Q: What does r2SCAN+rVV10 give for monoclinic MnNpRbS4 (P2_1/m)?
A: The E_hull is 84 meV per atom, the E_coh per atom is 4.49 eV/atom, the density of states at the Fermi level is 0.13 per eV per atom, the bare Sommerfeld coefficient is 2.17 mJ/(mol K²), the D_calc is 4.86 g/cm3 and the DFT+SOC formation energy is -1.402 eV/atom.

Task: estimate the r2SCAN+rVV10 result for NpSb (Fm-3m).
Answer: E_hull 0.0 meV per atom, E_coh per atom 4.74 eV/atom, density of states at the Fermi level 0.20 per eV per atom, bare Sommerfeld coefficient 0.92 mJ/(mol K²), D_calc 9.48 g/cm3 and DFT+SOC formation energy -0.818 eV/atom

Task: estimate the r2SCAN result for monoclinic CoSc4Sn (C2/c).
Answer: E_hull 49 meV per atom, E_coh per atom 4.41 eV/atom, density of states at the Fermi level 0.62 per eV per atom, bare Sommerfeld coefficient 8.76 mJ/(mol K²), D_calc 4.51 g/cm3 and DFT+SOC formation energy -0.392 eV/atom

Task: estimate the r2SCAN result for orthorhombic As2NiSr (Cmcm).
Answer: E_hull 0.0 meV per atom, E_coh per atom 3.86 eV/atom, density of states at the Fermi level 0.33 per eV per atom, bare Sommerfeld coefficient 3.12 mJ/(mol K²) and D_calc 6.15 g/cm3

Task: estimate the r2SCAN result for monoclinic InSn2Sr2 (C2/m).
Answer: E_hull 43 meV per atom, E_coh per atom 3.16 eV/atom, density of states at the Fermi level 0.27 per eV per atom, bare Sommerfeld coefficient 3.15 mJ/(mol K²), D_calc 5.41 g/cm3 and DFT+SOC formation energy -0.658 eV/atom

Q: What does r2SCAN give for triclinic Ag6Ga3Mg2 (P-1)?
A: The E_hull is 32 meV per atom, the E_coh per atom is 2.71 eV/atom, the density of states at the Fermi level is 0.24 per eV per atom, the bare Sommerfeld coefficient is 6.3 mJ/(mol K²) and the D_calc is 7.75 g/cm3.

Q: What does r2SCAN give for Hf4Fe3Cu (P4/mmm)?
A: The E_hull is 71 meV per atom, the E_coh per atom is 5.55 eV/atom, the density of states at the Fermi level is 0.55 per eV per atom, the bare Sommerfeld coefficient is 10.32 mJ/(mol K²), the D_calc is 12.35 g/cm3 and the DFT+SOC formation energy is -0.141 eV/atom.

Q: What does r2SCAN give for monoclinic C3In3Ta4Ti2 (C2/c)?
A: The E_hull is 10 meV per atom, the E_coh per atom is 6.54 eV/atom, the density of states at the Fermi level is 0.30 per eV per atom, the bare Sommerfeld coefficient is 8.5 mJ/(mol K²), the D_calc is 10.86 g/cm3 and the DFT+SOC formation energy is -0.613 eV/atom.

Q: What does r2SCAN give for tetragonal BaGaRuZn2 (P4/mmm)?
A: The E_hull is 0.0 meV per atom, the E_coh per atom is 3.16 eV/atom, the density of states at the Fermi level is 0.36 per eV per atom, the bare Sommerfeld coefficient is 4.25 mJ/(mol K²) and the D_calc is 6.34 g/cm3.

Task: estimate the r2SCAN result for Y3Pd4Zn2 (C2/m).
Answer: E_hull 46 meV per atom, E_coh per atom 4.30 eV/atom, density of states at the Fermi level 0.56 per eV per atom, bare Sommerfeld coefficient 11.88 mJ/(mol K²) and D_calc 7.64 g/cm3

Task: estimate the r2SCAN result for orthorhombic CaNi2P4 (Fddd).
Answer: E_hull 29 meV per atom, E_coh per atom 4.26 eV/atom, density of states at the Fermi level 0.34 per eV per atom, bare Sommerfeld coefficient 5.53 mJ/(mol K²) and D_calc 4.14 g/cm3

Q: What does r2SCAN give for rhombohedral IrO8Rb3Sr3 (R-3m)?
A: The E_hull is 75 meV per atom, the E_coh per atom is 4.39 eV/atom, the density of states at the Fermi level is 0.52 per eV per atom, the bare Sommerfeld coefficient is 18.4 mJ/(mol K²), the D_calc is 4.81 g/cm3 and the DFT+SOC formation energy is -1.903 eV/atom.

Task: estimate the r2SCAN result for Lu5Tl3 (P63/mcm).
Answer: E_hull 0.0 meV per atom, E_coh per atom 3.85 eV/atom, density of states at the Fermi level 0.98 per eV per atom, bare Sommerfeld coefficient 18.48 mJ/(mol K²), D_calc 11.51 g/cm3 and DFT+SOC formation energy -0.418 eV/atom

Task: estimate the r2SCAN+rVV10 result for tetragonal Bi2LaRh (I4/mmm).
Answer: E_hull 31 meV per atom, E_coh per atom 4.51 eV/atom, density of states at the Fermi level 0.65 per eV per atom, bare Sommerfeld coefficient 6.12 mJ/(mol K²), D_calc 10.32 g/cm3 and DFT+SOC formation energy -0.700 eV/atom

Task: estimate the r2SCAN result for TiNb3V (P21/m).
Answer: E_hull 48 meV per atom, E_coh per atom 5.70 eV/atom, density of states at the Fermi level 1.10 per eV per atom, bare Sommerfeld coefficient 12.90 mJ/(mol K²) and D_calc 7.33 g/cm3

Task: estimate the r2SCAN result for monoclinic Au2Cu2Ti (C2/m).
Answer: E_hull 76 meV per atom, E_coh per atom 4.08 eV/atom, density of states at the Fermi level 0.46 per eV per atom, bare Sommerfeld coefficient 5.45 mJ/(mol K²), D_calc 12.83 g/cm3 and DFT+SOC formation energy -0.243 eV/atom

Task: estimate the r2SCAN result for Rh2RuIrSe8 (P2/m).
Answer: E_hull 71 meV per atom, E_coh per atom 4.13 eV/atom, density of states at the Fermi level 0.69 per eV per atom, bare Sommerfeld coefficient 19.3 mJ/(mol K²), D_calc 8.18 g/cm3 and DFT+SOC formation energy -0.420 eV/atom

Task: estimate the r2SCAN result for tetragonal B2Ru5Ta2Ti (P4/mbm).
Answer: E_hull 0.0 meV per atom, E_coh per atom 7.11 eV/atom, density of states at the Fermi level 0.22 per eV per atom, bare Sommerfeld coefficient 5.1 mJ/(mol K²), D_calc 12.05 g/cm3 and DFT+SOC formation energy -0.661 eV/atom

Q: What does r2SCAN give for Li4Rh2TlIn (P-4m2)?
A: The E_hull is 9 meV per atom, the E_coh per atom is 3.04 eV/atom, the density of states at the Fermi level is 0.34 per eV per atom, the bare Sommerfeld coefficient is 6.40 mJ/(mol K²), the D_calc is 7.35 g/cm3 and the DFT+SOC formation energy is -0.341 eV/atom.

Task: estimate the r2SCAN result for orthorhombic Ag2IrY3 (Cmmm).
Answer: E_hull 10 meV per atom, E_coh per atom 4.74 eV/atom, density of states at the Fermi level 0.62 per eV per atom, bare Sommerfeld coefficient 8.82 mJ/(mol K²), D_calc 8.33 g/cm3 and DFT+SOC formation energy -0.532 eV/atom

Q: What does r2SCAN+U give for Sr18Fe6Ru3O34 (C2/m)?
A: The E_hull is 33 meV per atom, the density of states at the Fermi level is 0.06 per eV per atom, the bare Sommerfeld coefficient is 7.9 mJ/(mol K²) and the D_calc is 5.34 g/cm3.

Q: What does r2SCAN+rVV10 give for tetragonal Cl6Pb2Tl (P4_2/mnm)?
A: The E_hull is 126 meV per atom, the E_coh per atom is 3.03 eV/atom, the density of states at the Fermi level is 0.23 per eV per atom, the bare Sommerfeld coefficient is 4.95 mJ/(mol K²), the D_calc is 4.78 g/cm3 and the DFT+SOC formation energy is -1.116 eV/atom.

Q: What does r2SCAN give for Sr8ZnIn2 (C2/m)?
A: The E_hull is 18 meV per atom, the E_coh per atom is 2.14 eV/atom, the density of states at the Fermi level is 0.52 per eV per atom, the bare Sommerfeld coefficient is 13.4 mJ/(mol K²) and the D_calc is 3.69 g/cm3.

Q: What does r2SCAN give for monoclinic BCrMn (C2/m)?
A: The E_hull is 63 meV per atom, the E_coh per atom is 4.55 eV/atom, the density of states at the Fermi level is 0.49 per eV per atom, the bare Sommerfeld coefficient is 3.45 mJ/(mol K²) and the D_calc is 6.88 g/cm3.